DFT results

orthorhombic scandium monogermanide (ScGe) (#63) was studied in DFT-PBE, where its unit cell volume (Z = 4) equals 154.3 Å³.
Ba2Eu2Bi2O (I4/mmm) was studied in r2SCAN+rVV10, where its unit cell volume (14 atoms) equals 455.4 Å³ and its volume per atom equals 32.53 Å³.
tetragonal In₃PdMg₆ (#123) was studied in r2SCAN+rVV10, where its unit cell volume (Z = 2) equals 416.6 Å³.
monoclinic SnVS₃Se (#11) was studied in PBE+D3(BJ), where its unit cell volume equals 244.7 Å³ and its number of atoms in the cell equals 12.
Within DFT-r2SCAN, monoclinic MnHf₂Se₄ (#12) is found to have a unit cell volume (Z = 2) of 304.9 Å³.
rhombohedral UKF₆ (#148) was studied in DFT-PBEsol, where its unit cell volume (hexagonal axes, 24 atoms) equals 403.7 Å³.
orthorhombic YAsS (#62) was studied in PBE0, where its unit cell volume equals 246.4 Å³, its number of atoms in the cell equals 12 and its volume per atom equals 20.53 Å³.
TiSiSe3 (R-3) was studied in HSE06+D3, where its unit cell volume (hexagonal axes) equals 646.2 Å³ and its number of atoms in the cell equals 30.